DFT results

Within DFT (PBEsol), CoNi [Fd-3m] is found to have a magnetic moment per formula unit of 2.23 μB.
NbCoGa [P-62m] was studied in r2SCAN meta-GGA, where its total spin moment equals 1.00 μB/formula unit.
Within r2SCAN meta-GGA, Ca3In2O6 [Pmc21] is found to have a net magnetic moment of 0.00 μB per formula unit.
WTeO6 [R-3] was studied in r2SCAN+rVV10, where its magnetic moment per formula unit equals 0.00 μB.
Al2BeMg [Cmcm] was studied in r2SCAN meta-GGA, where its total spin moment per formula unit equals 0.00 μB.
Within rSCAN, Ag2SrEuAs2 [P-3m1] is found to have a magnetic moment of 7.00 μB/formula unit.
Within r2SCAN+rVV10, KB3O5 [Cm] is found to have a total magnetic moment of 0.00 μB/formula unit.
InPtMg5 [P4/mmm] was studied in r2SCAN meta-GGA, where its net magnetic moment equals 0.00 μB/formula unit.
Zr2TlO5F [Cm] was studied in r2SCANh, where its net moment equals 0.00 μB/formula unit.
Within rev-vdW-DF2, NiAgCo [P3m1] (remark: doubtful) is found to have a net moment per formula unit of 0.00 μB.
Within r2SCAN+rVV10, BiSbTeSe2 [P21/m] is found to have a net moment per formula unit of 0.00 μB.
SnCsH2F3 [C2/m] was studied in r2SCAN+rVV10, where its magnetic moment per formula unit equals 0.00 μB.
MnLi2B5O10 [P21/c] was studied in r2SCAN+U (remark: the magnetic order is undecided), where its magnetic moment per formula unit equals 0.00 μB.
Cs2RuO4 [Pnma] was studied in r2SCAN+rVV10, where its total spin moment equals 0.00 μB/formula unit.
Na2Li2IrO4 [C2/m] was studied in DFT (PBEsol), where its net magnetic moment equals 0.98 μB/formula unit.
Within r2SCAN meta-GGA, TaFe2Rh [P4/mmm] is found to have a total magnetic moment of 3.85 μB per formula unit.